Calculated properties

compound; symmetry; system; method; remark; result
wurtzite zinc monoxide; -; Al(Zn)–Sn(Zn); DFT-r2SCAN; -; binding energy (energy cost of separating the pair) for Al(Zn)¹⁺ + Sn(Zn)²⁺ -> (Al(Zn)–Sn(Zn))³⁺ -0.78 eV
CsTlAg2F6; R3; -; DFT-r2SCAN; -; energy spacing of the two uppermost valence bands 0.00 eV
ordered Mg0.5Cd0.5Se; R3m; -; DFT-PBEsol; -; "softest optical mode frequency at q = 0 (negative if unstable) 41.85 cm^-1; orientation-averaged phonon thermal conductivity at room temperature 6.916 W/mK; lattice contribution to the thermal conductivity normal to the c axis at room temperature 7.412 W/mK; c-axis phonon thermal conductivity κph at room temperature 5.924 W/mK; direction-averaged lattice contribution to the thermal conductivity at room temperature with every element isotopically pure 7.120 W/mK"
MoSn2O6; P42/mnm; -; HISS; -; theoretical band gap Eg 2.7 eV
SrMg2N2; P-3m1; point defect Li(Sr), in the growth that favours it most; r2SCAN with HSE06 band edges; further charges may be stable; "E_f(q = 0, EF = E_VBM) 2.48 eV; E_f(q = -1, EF = E_VBM) 2.79 eV"
YSb3O9; P21/m; at 600 K; DFT-r2SCAN; -; "cubic-to-harmonic force ratio in percent at classical thermal displacements 19; four-phonon percentage of the total scattering rate of heat-carrying phonons 6; coherence contribution to lattice thermal conductivity in percent 11"
Ba2Ag5BiSe5S; Cm; -; rev-vdW-DF2; doubtful: it includes the strain energy of another functional's geometry; formation energy from the elements -0.7 eV per atom
KY2CuSe4; Cmcm; -; DFT-r2SCAN; -; net magnetization 0.0 μB per atom
CeAg3Br2Cl6; C2/m; -; r2SCAN+rVV10; -; "reflectance at 450 nm 10 %; reflectance at 550 nm 10 %; reflectance at 633 nm 11 %; reflectance at 650 nm 11 %"
Sr3CrP3; Cmce; -; r2SCAN+rVV10; -; "TC 52 K; mean-field estimate of the ordering temperature 628 K; Curie–Weiss temperature 628 K; magnon bandwidth 217 meV"
Ag4CdSi2S7; Cc; -; r2SCAN + spin-orbit coupling; -; undoped electrical conductivity over relaxation time at 900 K 0.00018 ×10¹⁸ per Ω m s
Y3Al2; P42/mnm; -; DFT-r2SCAN; -; "first moment of the normalized yttrium partial phonon density of states 116 cm^-1; first moment of the normalized aluminum partial phonon density of states 214 cm^-1"